V4MgO8 in Pm, No. 6 by r²SCAN+U and HSE06 (remark: signs depend on the cell's orientation) => e31 -0.54 C/m2, e32 -1.16 C/m2, e33 0.62 C/m2, e35 0.13 C/m2
C7H10AgClN2O4 in P-1 by r²SCAN+rVV10 shifted to the HSE06 gap => refractive index n for 589 nm light polarised at 30° to the c axis 1.64, refractive index n at 60° from [010] (λ = 589 nm) 1.83, n (λ = 589 nm, E at 22° to a) 1.84
ytterbium hexaboride in Pm-3m, No. 221 by HSE06+D3 => Debye temperature 640 K [experimental value: Debye temperature = 265 K]
CrLi2NaO4(100) surface in I-42m, No. 121, 12.5 Å slab by PET-OMat-S (machine-learned potential) => γ_surf 0.7 J/m2
ZnAuPtMn in I-4m2, No. 119 by r2SCAN => density of states at the Fermi level 0.24 per eV per atom
VCo9Al2 in P4/mmm by r2SCAN => minimum Co–Co interatomic distance 2.50 Å, nearest-neighbour bond length d(V–Co) 2.50 Å, nearest-neighbour bond length d(Co–Al) 2.52 Å
Cd2SeO6H2 in C2/c, No. 15 by r²SCAN shifted to the HSE06 gap => n (λ = 589 nm, E at 8° to a) 1.77, n (E ∥ b, λ = 589 nm) 1.78, refractive index at 589 nm approximately along c* 1.79
SnSi3 in P-3m1, No. 164 by HSE06 => lowest optical phonon frequency at Γ (imaginary shown as negative) 51.92 cm⁻¹